Compound, Theory, Remark, Static dielectric constant
non-crystalline Ga17.8In11.3Zn6.9Sn4.5O59.5, r²SCAN, a learned potential made the glass, 13.661
non-crystalline Sn20.3Zn11.7Zr3In2.6O62.3, r²SCAN, a learned potential made the glass, 15.945
"non-crystalline SiC:H (36 at.% Si, 37 at.% C and 27 at.% H, mass density 2.465 g cm⁻³)", r²SCAN, a learned potential made the glass, 9.17
non-crystalline Si29.5Mg3.1Al2.1O65.3, r²SCAN, a learned potential made the glass, 4.336
amorphous Si59Al41 oxynitride with 49% N, r²SCAN, a learned potential made the glass, 7.321
non-crystalline Ti18.6Ge12.5Al2.7O66.2, r²SCAN, a learned potential made the glass, 14.984
non-crystalline Ti12.1Zr10.8Ta8.9O68.2, r²SCAN, a learned potential made the glass, 23.4
non-crystalline Ga21.6In10.2Al4.9Zn4.1O59.2, r²SCAN, a learned potential made the glass, 12.051
non-crystalline SiSe (atomic ratio Si:Se = 35:65), r²SCAN, a learned potential made the glass, 6.083
"non-crystalline Hf–La–O–N (24.6 at.% Hf, 13.9 at.% La, 44.3 at.% O and 17.2 at.% N)", r²SCAN, a learned potential made the glass, 23.692
amorphous Si70Sr21Al9 oxynitride with 51% N, r²SCAN, a learned potential made the glass, 9.809
non-crystalline Ti18.7Hf14.7O66.7, r²SCAN, a learned potential made the glass, 24.863
non-crystalline Sn15.8Al10.8Si5In4.3O64.2, r²SCAN, a learned potential made the glass, 12.4
amorphous Si66La34 oxynitride with 15% N, r²SCAN, a learned potential made the glass, 12.6
non-crystalline Ti20Ga13Ta2.1O64.9, r²SCAN, a learned potential made the glass, 21.437
non-crystalline Hf18.4Ta8.9Al5.6O67.2, r²SCAN, a learned potential made the glass, 15.441
non-crystalline Ta22.3Ba5.8Bi4.2O67.7, r²SCAN, a learned potential made the glass, 18.896
non-crystalline Nb16.8Si13.7O69.5, r²SCAN, a learned potential made the glass, 10.618
amorphous Hf53La24Ta16Ti7 oxide, r²SCAN, a learned potential made the glass, 20.747
non-crystalline Al11.5Si10.7B9.1Ca8.3O60.5, r²SCAN, a learned potential made the glass, 6.729
non-crystalline In20.4Ga13.6W3.8O62.3, r²SCAN, a learned potential made the glass, 15.454
non-crystalline In19.8Sn16.8O63.4, r²SCAN, a learned potential made the glass, 16.424
non-crystalline In31.2Mg11O57.8, r²SCAN, a learned potential made the glass, 14.315
non-crystalline GeSbTeS (atomic ratio Ge:Sb:Te:S = 15:22:13:50), r²SCAN, a learned potential made the glass, 15.3